Calculated properties

Compound  Space group  Method  Result
Ga₃B₃As₄Bi₂  P3m1, trigonal  r²SCAN  cell volume 247.3 Å³; number of formula units Z 1; volume per atom 20.61 Å³
HfAu8  I4/mmm  GGA-PBEsol  unit cell volume 312.1 Å³; number of atoms in the cell 18
Zr₂TiPdTe₈  Pm, monoclinic  r2SCAN+rVV10  cell volume V (Z = 1) 347.8 Å³
cubic perovskite CsCaBr3  Pm-3m  PET-OMat-S+D3(BJ) (machine-learned potential)  unit cell volume 184.0 Å³; number of atoms in the cell 5
Ba₂GeSe₄  P2₁/m, monoclinic  DFT-LDA  unit cell volume (14 atoms) 403.9 Å³
KCl2  I4/mmm  WC  volume of the unit cell (12 atoms) 378.9 Å³
CH4N2Te  P21/c  HSE06+D3(BJ)  unit cell volume 457.6 Å³; number of formula units Z 4; volume per atom 14.30 Å³
Ca3Mg3In2Ga  P-62m  r2SCAN+D3(BJ)-ATM  cell volume 232.8 Å³; number of formula units Z 1; volume per atom 25.86 Å³
WO3  P-3  r²SCAN  volume of the conventional unit cell (24 atoms) 515.3 Å³; volume per atom 21.47 Å³
Cd₂OS  I4̄2d, tetragonal  HSE  cell volume (16 atoms) 328.1 Å³
Mg₂TaON₂  P6₃/mmc, hexagonal  r²SCAN  conventional cell volume (12 atoms) 120.1 Å³; volume per atom 10.01 Å³
CSi₆  R3m, rhombohedral  GGA-PBE  unit cell volume (hexagonal axes) 734.1 Å³; number of atoms in the cell 42